First-principles data

Se_Si at the TiN(001)/Si(001) interface (1.35×10¹⁴/cm²) was studied in DFT (r2SCAN) (remark: a lone dopant may differ; an idealized interface; this method failed its lab check), where its barrier height for electrons (Φ<sub>B</sub>,n) equals 0.58 eV and its p-type Schottky barrier height equals 0.20 eV.